[r2SCAN+rVV10] BiGaBa2O (space group P21/m): Vzz at the Ga nucleus = -10.7 ×10²¹ V/m², Ga quadrupolar asymmetry parameter ηQ = 0.23, magnitude of the Ga quadrupole coupling constant = 44.4 MHz, maximum gallium nuclear quadrupole resonance (NQR) frequency = 22.4 MHz, Vzz at the Bi nucleus = -40.1 ×10²¹ V/m², Bi quadrupolar asymmetry parameter ηQ = 0.26
[r2SCAN+U] ytterbium chromite (space group Pnma): magnetic moment per atom = 0.00 μB per atom